Calculated properties

PBEsol with spin–orbit coupling predicts that PdPt$_2$Sc$_4$Zn in R$\bar{3}$m has a r.m.s. band velocity at the Fermi level of 0.42 ×10⁶ m/s, a logarithmic moment ω$_{ln}$ of the Eliashberg function of 8.0 meV, a coupling-weighted RMS phonon energy of 13 meV, a λ⟨(ħω)²⟩ of 88 meV², a phonon energy ħω where cumulative λ(ω) reaches λ/2 of 6.6 meV and a phonon cutoff energy of 35 meV.